Simulation summary

Crystal  Space group  Method  Result
K3Zn(NO3)Cl4  Pnma  DFT (r2SCAN)  N quadrupolar coupling constant CQ (absolute value) 0.059 MHz; position of the highest-frequency peak in the nitrogen NQR spectrum 0.047 MHz
Mo2N/c-BN(110) Schottky junction  -  DFT (r2SCAN)  interface energy E_int 3.33 J/m2